Calculated properties

A Li_Cd center in wurtz-stannite AgCd₂GaS₄ (in the growth limit that most favours this defect) was studied in r2SCAN with HSE06 band edges, where its formation energy in the +1 charge state with the Fermi level at the valence band maximum equals 1.27 eV, its formation energy in the 0 charge state with the Fermi level at the valence band maximum equals 0.87 eV and its formation energy in the -1 charge state with the Fermi level at the valence band maximum equals 1.36 eV.

CuNiF2 (R-3m) was studied in HSE06 hybrid DFT, where its maximum absolute local magnetic moment on Ni (atomic-sphere integration) equals 1.73 Bohr magnetons and its maximum absolute local magnetic moment on F (atomic-sphere integration) equals 0.11 Bohr magnetons.

CuAt (F-43m) was studied in HSE06+D3, where its theoretical band gap equals 1.36 eV.

MgZn2In2Se6 (P1) (+1% biaxial strain in the (100) plane) was studied in HSE06 hybrid DFT, where its V/N equals 27.1 Å^3/atom.

AuIrF6 (P-1) was studied in r2SCAN+rVV10, where its net magnetic moment μ equals 0.25 μB/atom.

Within DFT (PBEsol), the (201) face of SrLa₃Te₄ (Cmmm) is found to have an E_vac − E_F of 2.89 eV.

Within r2SCAN+U, columbite-(Fe) (FeNb₂O₆) is found to have a ΔE to next VB (same spin) of 0.10 eV.

Within HSE06 hybrid DFT, Zr₂NbO₂N₃ (Cmcm) is found to have a theoretical band gap of 2.46 eV.

A Fᵢ center in anti-Ruddlesden–Popper Ca₄Bi₂O was studied in the study of a defect (r2SCAN+rVV10, against HSE06's band edges), where its defect formation energy E_f (E_F at midgap, most favorable chemical potentials) equals 1.19 eV and its energy to form the interstitial from its elemental reservoir at a mid-gap Fermi level equals -4.34 eV.

Within HISS, a (10-11) slab of AlP₃ (~10 Å thick, outermost Al replaced by Ge) (remark: doubtful: this k-mesh is coarse for a metal) is found to have an E_vac − E_F of 4.56 eV.

Within r2SCAN meta-GGA, Ca₂Ni₄As₃P (P-4m2) is found to have a mean Bader effective charge Q_B of Ca of 1.41 e, a mean Bader effective charge Q_B of Ni of -0.09 e, a mean Bader effective charge Q_B of As of -0.62 e and a mean Bader effective charge Q_B of P of -0.59 e.

K₃SmEr₂O₆ (C2/m) was studied in r2SCAN shifted to the HSE06 gap, where its static index of refraction (electronic only) equals 1.81, its high-frequency dielectric constant equals 3.26, its refractive index at a wavelength of 589 nm equals 1.83, its long-wavelength birefringence equals 0.074, its birefringence (λ = 589 nm) equals 0.079 and its Abbe number equals 42.

MgHg₄SSeTe₃ (Cm) was studied in r2SCAN meta-GGA, where its wavenumber of the lowest-lying optical phonon at the Brillouin zone centre (negative if imaginary) equals 14.76 cm-1.

Within r2SCAN meta-GGA, AgZn3 (Imm2) is found to have a reflectivity at 450 nm of 75 %, a reflectivity at 550 nm of 67 %, a reflectivity at 633 nm of 63 % and a reflectivity at 650 nm of 62 %.

Within r2SCAN+rVV10, Tl2CuPSe4 (I-4) is found to have a m_e* of 0.47 m₀.

Within r2SCAN meta-GGA, MgAuZn (Cmcm) is found to have a √⟨v_F²⟩ of 10.71 10⁵ m/s, a ħω_p,a of 7.97 eV, an ω_p,b of 5.30 eV and a Drude plasma frequency for E ∥ c of 7.47 eV.

SrAu₆Ge₄ (I-42m) was studied in r2SCAN meta-GGA, where its absorption cross section per unit volume of a small sphere in water from 400 to 700 nm equals 15 μm²/μm³ and its absorption cross section per unit volume of a small sphere in water from 700 to 1350 nm equals 4.0 μm²/μm³.

Within r2SCAN meta-GGA, the (100) surface of A15 V3Ge (Pm-3n) is found to have an E_vac − E_F of 3.83 eV.

Ta₂W₃Mo₂ (R-3m) was studied in EAM (force field), where its elastic stiffness c44 equals 112.5 GPa, its ν_VRH equals 0.303, its v_L (polycrystal) equals 5.070 km s⁻¹, its polycrystalline shear wave velocity equals 2.697 km s⁻¹ and its Debye temperature from elastic constants equals 353.5 K.

Within DFT (PBEsol), KSePS (Cc) is found to have a mean shortest distance from S to any other atom of 2.037 Å.

CuSb3(PO4)6 (R3) was studied in r2SCAN meta-GGA, where its energy separation between the spin-up and spin-down valence band maxima equals 0.08 eV and its opposite-spin CBM relative to the overall CBM equals 2.08 eV.

A neutral Zn vacancy in ZnInGaO4 (Cmcm) (Zn-rich) was studied in r2SCAN meta-GGA, where its formation energy without structural relaxation equals 6.59 eV.

Ta₂Pd₃Ru₃Si₄ (I4/mmm) was studied in r2SCAN meta-GGA, where its ΔE_f equals -0.36 eV atom⁻¹.

Within r2SCAN meta-GGA, a cobalt monosilicide/silicon (110) Schottky junction, with Pt segregated at the interface is found to have an interfacial energy of 0.89 J/m².

SrZnSi (I4₁md) was studied in DFT (PBEsol), where its density of states N(E) averaged over approximately E_F ± 0.2 eV equals 0.540 states/eV per atom, its Hill shear modulus equals 36.34 GPa, its modulus of elasticity (Hill average) equals 89.79 GPa, its elastic stiffness c11 equals 86.61 GPa, its elastic stiffness c12 equals 42.50 GPa and its elastic stiffness c13 equals 29.48 GPa.

Zn₂SiO₄ (Pnma) was studied in r2SCAN shifted to the HSE06 gap, where its static index of refraction (electronic only) equals 1.78, its high-frequency dielectric constant equals 3.17, its refractive index at a wavelength of 589 nm equals 1.80, its long-wavelength birefringence equals 0.028, its birefringence (λ = 589 nm) equals 0.029 and its Abbe number equals 57. Experimentally, Zn2SiO4 (willemite, R-3) has a refractive index of 1.69 (at 589 nm) and a size of the birefringence of 0.03 (at 589 nm).

Within optB86b-vdW, HfNbZn₆ (P4/mmm) is found to have a V/N of 15.5 Å^3/atom.

C₂₂H₁₄N₂ (P2₁/c) (at 6 GPa) was studied in r2SCAN+D3(BJ), where its theoretical band gap equals 1.98 eV.

Sr₂ZnSbP (Cmc2₁) was studied in r2SCAN+rVV10, where its ΔE(VB1–VB2) equals 0.50 eV.

CaAu₄Ga₂ (I4/mmm) was studied in r2SCAN meta-GGA, where its theoretical band gap with SOC equals 0.00 eV.

Within AFQMC, Al2CS (P-4m2) is found to have a cohesive energy per atom of 5.118 eV atom⁻¹.

Within r2SCAN meta-GGA, PrYbS₃ (Cmcm) is found to have a ΔE_f of -2.22 eV atom⁻¹.